Calculated properties

formula	space group	functional	result
Pt4FeLa	Cmmm	r²SCAN	unit cell volume (Z = 2) 218.6 Å³
CrNbN2	P-6m2	optB88-vdW	unit cell volume (Z = 1) 39.18 Å³
Li2ZrMn3O8	Cc	PBE+U	unit cell volume (56 atoms) 609.8 Å³
V2SiSb3	P-4m2	GGA-PBEsol	unit cell volume 108.4 Å³; number of atoms in the cell 6